Calculations on Y3Ir2PtIn2Sn in Amm2, #38 with DFT-r2SCAN yield an absorptive part ε2 of the interband dielectric function averaged from 800 to 2500 nm of 28.
Calculations on HfWB2 in Amm2, #38 with DFT-r2SCAN yield an absorptive part ε2 of the interband dielectric function averaged from 800 to 2500 nm of 39.
With DFT-r2SCAN, we obtain for Ti4MoC4 in I4/m, #87 an absorptive part ε2 of the interband dielectric function averaged from 800 to 2500 nm of 29.
Calculations on Zr3GeC2 in P63/mmc with DFT-r2SCAN yield an absorptive part ε2 of the interband dielectric function averaged from 800 to 2500 nm of 22.
With DFT-r2SCAN, we obtain for TaWNi6 in Pmm2, #25 an absorptive part ε2 of the interband dielectric function averaged from 800 to 2500 nm of 34.
Calculations on Mo2RhPt in Pmm2, #25 with DFT-r2SCAN yield an absorptive part ε2 of the interband dielectric function averaged from 800 to 2500 nm of 40.
Calculations on SmNiP in P63/mmc with DFT-r2SCAN yield an absorptive part ε2 of the interband dielectric function averaged from 800 to 2500 nm of 19.
With DFT-r2SCAN, we obtain for Hf2V3W in R-3m, #166 an absorptive part ε2 of the interband dielectric function averaged from 800 to 2500 nm of 44.